Simulation summary

Formula & Space group & Case & Method & Remark & Result \\
\hline
C$_{4}$H$_{16}$B$_{5}$NO$_{11}$ & P1 & - & r2SCAN+rVV10 shifted to the HSE06 gap & - & onset of direct absorption at 1 per μm 8.26 eV; calculated onset above band gap 1.00 eV; onset of direct absorption at 10 per μm 9.09 eV; direct absorption at 589 nm 0.00 per μm; efficiency of an ideal solar cell 0.5 μm thick by direct absorption 0.0 % \\
ScSbS$_{2}$ & P1 & same cell size and shape as ScBiS$_{2}$ & r²SCAN & without LO-TO splitting & top optical phonon 345 cm-1 \\